Crystal & Symmetry & Theory & Pugh's ductility index (B/G) & Speed of longitudinal sound waves [km s⁻¹] & Transverse wave speed c_T [km s⁻¹] & Average sound speed v_avg [km s⁻¹] & Θ_D [K] & Minimum lattice thermal conductivity [W m⁻¹ K⁻¹] \\
\hline
SrVSi2O6 & C2/c & r2SCAN+U & 1.83 & 7.23 & 4.07 & 4.52 & 591 & 1.6 \\
BaNiO2 & Cmcm & r2SCAN+U & 2.75 & 4.57 & 2.26 & 2.54 & 302 & 0.81 \\